Computed values

Sr2WO4S [P4/mbm] | DFT-r2SCAN | net magnetic moment: 0.00 μB per formula unit
B2 CoSi | DFT (LDA) | net magnetic moment: 0.31 μB per formula unit
ZnNbN [Pm] | DFT-r2SCAN | net magnetic moment: 0.00 μB per formula unit
SrCaFeGeO6 [I-4m2] | WC (remark: another spin order may be lower) | net magnetic moment: 3.86 μB per formula unit
EuFCl [P4/nmm] | DFT-r2SCAN | net magnetic moment: 7.00 μB per formula unit
CsZn4Sb3 [P4/mmm] | r2SCAN+rVV10 | net magnetic moment: 0.00 μB per formula unit
W2SeS3 [P-6m2] | HSE06+D3 | net magnetic moment: 0.00 μB per formula unit
NbWCo2 [Pbcm] | DFT-r2SCAN (remark: the magnetic order is undecided) | net magnetic moment: 3.7 μB per formula unit
K3Ba2Pd2Cl11 [I4/mmm] | r2SCAN+rVV10 | net magnetic moment: 0.00 μB per formula unit
K4H2Se [R-3m] | r2SCAN+rVV10 | net magnetic moment: 0.00 μB per formula unit
B-type Dy2O3 | DFT-r2SCAN (remark: 4f moments left out) | net magnetic moment: 0.00 μB per formula unit
Ag5(HF2)2F8 [C2/m] | DFT-r2SCAN | net magnetic moment: 0.00 μB per formula unit
MoFePt6 [P4/mmm] | DFT-r2SCAN | net magnetic moment: 0.00 μB per formula unit
NbMn2 [P63/mmc] | B3LYP | net magnetic moment: 0.04 μB per formula unit
CuB2C8N8 [C2/m] | DFT (LDA) | net magnetic moment: 1.00 μB per formula unit
KMg2Mn2As3 [P4mm] | DFT-r2SCAN | net magnetic moment: 0.00 μB per formula unit
Ta2VC2 [R-3m] | DFT-PBEsol | net magnetic moment: 0.00 μB per formula unit
SrPd3Be2 [P6/mmm] | DFT-r2SCAN | net magnetic moment: 0.00 μB per formula unit
Cu2Ni2O5 [P2/c] | r2SCAN+U | net magnetic moment: 0.00 μB per formula unit
GeS [P21/m] | r2SCAN+rVV10 | net magnetic moment: 0.00 μB per formula unit
montroydite (HgO) [Pnma] | r2SCAN+rVV10 | net magnetic moment: 0.00 μB per formula unit
Rb3Cu3P2 [R-3m] | r2SCAN+rVV10 | net magnetic moment: 0.00 μB per formula unit
FrCuPaS3 [Cmcm] | r2SCAN+rVV10 | net magnetic moment: 0.00 μB per formula unit
NaFeF3 [R-3] | DFT-r2SCAN (remark: the magnetic order is undecided) | net magnetic moment: 4.0 μB per formula unit